Computed values

## AgAu8Ga6 [R-3, #148]
r2SCAN results
interband ε2 (3 eV): 7.6
interband ε2 (5 eV): 4.5

## Al5Ba2Ca3Si5 [P-6m2, #187]
r2SCAN results
interband ε2 (3 eV): 13
interband ε2 (5 eV): 6.6